{"compound": "Tl2BaTiSe4", "space_group": "I-42m", "method": "r2SCAN meta-GGA", "volume of the conventional unit cell [Å³]": 490.9, "number of formula units Z": 2}
{"compound": "Ba3SrI4Br4", "space_group": "Pm", "method": "r2SCAN meta-GGA", "volume of the conventional unit cell (12 atoms) [Å³]": 443.5}
{"compound": "Cs3KW2S8", "space_group": "P-3m1", "method": "r²SCAN+rVV10", "volume of the conventional unit cell (14 atoms) [Å³]": 465.1}
{"compound": "Ta4AlSi", "space_group": "I422", "method": "r2SCAN meta-GGA", "volume of the conventional unit cell [Å³]": 198.1, "number of formula units Z": 2}
{"compound": "Zn3HgSe4", "space_group": "R3m", "method": "DFT-LDA", "volume of the conventional unit cell (hexagonal axes, 24 atoms) [Å³]": 559.0}
{"compound": "half-Heusler NbFeSb", "method": "DFT-LDA", "volume of the conventional unit cell [Å³]": 199.9, "number of formula units Z": 4}
{"compound": "Ti2InC MAX phase", "method": "vdW-DF3-opt2", "volume of the conventional unit cell (8 atoms) [Å³]": 118.8}
{"compound": "Sr2GePtO6", "space_group": "Fm-3m", "method": "PET-OMAD-S (machine-learned potential)", "volume of the conventional unit cell [Å³]": 469.2, "number of formula units Z": 4}
{"compound": "WZnGa2", "space_group": "I-4m2", "method": "r2SCAN meta-GGA", "volume of the conventional unit cell (Z = 2) [Å³]": 117.4}
{"compound": "AlSiCN", "space_group": "P3m1", "method": "DFT-LDA", "volume of the conventional unit cell (Z = 1) [Å³]": 40.79}
{"compound": "Cs5Sr2Sb3", "space_group": "I4/mmm", "method": "AM05", "volume of the conventional unit cell (20 atoms) [Å³]": 959.2}
{"compound": "RaCrF6", "space_group": "R-3m", "method": "r2SCAN meta-GGA", "volume of the conventional unit cell (hexagonal axes, Z = 3) [Å³]": 351.5}
{"compound": "FeNi8Pt2", "space_group": "C2/m", "method": "r2SCAN meta-GGA", "volume of the conventional unit cell (Z = 2) [Å³]": 255.9, "volume per atom [Å³]": 11.63}
{"compound": "Bi3O4Cl", "space_group": "P4/mmm", "method": "DFT (PBEsol)", "volume of the conventional unit cell (8 atoms) [Å³]": 137.1, "volume per atom [Å³]": 17.14}
{"compound": "LaPS", "space_group": "Pnma", "method": "r2SCAN meta-GGA", "volume of the conventional unit cell (24 atoms) [Å³]": 560.6}
{"compound": "Cu2BeTe2", "space_group": "P-4m2", "method": "r2SCAN meta-GGA", "volume of the conventional unit cell [Å³]": 102.0, "number of formula units Z": 1}